Computed values

crystal; space group; system; theory; remark; result
PdNi2In; P4/mmm; -; PBEsol; without LO-TO splitting; highest Γ-point phonon frequency 243 1/cm
vacancy-ordered double perovskite cesium tellurium bromide; -; -; r2SCAN+rVV10; -; specific heat at constant volume at 298 K 0.252 J g⁻¹ K⁻¹
SrAuAs (11-20); P-6m2, #187; 4.4 Å slab; N12-SX; -; theoretical Eg (direct) 1.136 eV
C4H21NO6; P21/m, #11; -; rVV10; doubtful: the cell isn't fully relaxed; lowest Γ-point phonon frequency excluding acoustic modes (imaginary reported as negative) 47.54 1/cm
hexagonal CdS(0001)A on top of rhombohedral Ga2O3(0001); -; -; r2SCAN+rVV10; -; "interface separation energy 1.09 J m⁻²; smallest cross-interface atomic separation 2.32 Å; interface dipole (ID) -0.20 eV"
La8CuAu2; C2/m; -; r2SCAN; -; "lanthanum 5d occupation number per atom 2.3; barycentre of the filled part of the La 5d band referenced to the Fermi energy -1.28 eV; lanthanum 4f occupation number per atom 0.1; barycentre of the filled part of the La 4f band referenced to the Fermi energy -1.09 eV; copper 3d occupation number per atom 9.7; barycentre of the filled part of the Cu 3d band referenced to the Fermi energy -3.06 eV"
Co2GaGe; P4/mmm, #123; -; r2SCAN; -; "Curie point 338 K; mean-field estimate of the ordering temperature 437 K; ΘCW 437 K; magnon bandwidth W 602 meV"
TlCo2O4; P2/m; -; r2SCAN+U shifted to the HSE06 gap; -; "theoretical offset of the absorption onset above the band gap 0.45 eV; E_onset (direct absorption, α = 10/μm) 1.81 eV; absorption coefficient at 589 nm from direct transitions 38 per μm; limiting efficiency of a 0.5-micrometre-thick solar cell based on the direct absorption spectrum 20.1 %"
La3InSn6; Cmmm, #65; -; r2SCAN; -; ρλ figure of merit along the worst transport axis 29.8 ×10⁻¹⁶ Ω m²
Y2CrSbO7; Imma, #74; -; r2SCAN+U; without LO-TO splitting; highest Γ-point phonon frequency 795 1/cm
In4S2TeSe3; P1; -; HSE06; doubtful: it includes the strain energy of another functional's geometry; formation energy referenced to the Imm2 phases of In2STe2 and In2SSe2 4.582 meV atom⁻¹
MgCuP (331); F-43m, #216; -; r2SCAN; may be polar; surface energy γ 0.8 J m⁻²
Tl2Te5; C2/m, #12; -; r2SCAN+rVV10; -; "calculated density 7.07 g/cc; energy above the convex hull of competing phases 11 meV atom⁻¹; cohesive energy (E_coh) 2.58 eV atom⁻¹"
InAl3N4; Cm, #8; Si at the Al position (Si_Al), lattice site 2a (0.5 0 0.5), host decomposition products as atomic reservoirs; r2SCAN with HSE06 band edges; further charges may be stable; "E_form at the VBM (q = +1) -1.87 eV; E_form at the VBM (q = 0) 1.59 eV"
NaDySe2; R-3m, #166; Se vacancy defect (Vac_Se), at the chemical potential limit most favorable to the defect; r2SCAN+rVV10 with HSE06 band edges; further charges may be stable; midgap formation energy 0.10 eV
LaPt2Cu3; Cmmm, #65; -; r2SCAN; -; "plasma frequency ωp 4.41 eV; rms band velocity at the Fermi level 6.16 ×10⁵ m/s; ρ0λ product 16.6 ×10⁻¹⁶ Ω m²; lowest free-carrier plasma energy 3.30 eV; ωp,max 5.65 eV; best-axis ρλ 10.7 ×10⁻¹⁶ Ω m²"